Simulation summary

formula & symmetry & functional & rigidity modulus [GPa] & elastic modulus (E) [GPa] & Poisson coefficient & density ρ [g/cm^3] & K [GPa] & universal elastic anisotropy index \\
\hline
C2H8Br3CuNO & P-1 & r2SCAN+rVV10 & 7.2 & 18.9 & 0.32 & 3.01 & 16.2 & 2.3 \\
K2TcI6 & P21/c & r2SCAN+rVV10 & 5.4 & 14.3 & 0.34 & 4.53 & 14.4 & 1.3 \\